* F8KNp in No. 129: r2SCAN with spin–orbit coupling SOC-induced valence-band spin splitting 0.00 meV, valence-band linear Rashba/Dresselhaus spin-splitting coefficient 0.00 eV Å, CB spin splitting 0.00 meV, spin-splitting coefficient α for conduction electrons 0.00 eV Å
* Cs3U2O6(PO4) in C2/c: r2SCAN with spin–orbit coupling SOC-induced valence-band spin splitting 0.00 meV, valence-band linear Rashba/Dresselhaus spin-splitting coefficient 0.00 eV Å, CB spin splitting 0.00 meV, spin-splitting coefficient α for conduction electrons 0.00 eV Å
* Ag2C7Cs3N7S7Sr in No. 121: r2SCAN with spin–orbit coupling SOC-induced valence-band spin splitting 0.00 meV, CB spin splitting 0.00 meV
* NH4Be(NH3)F3·NH3 in No. 19: r2SCAN with spin–orbit coupling SOC-induced valence-band spin splitting 0.00 meV, CB spin splitting 0.00 meV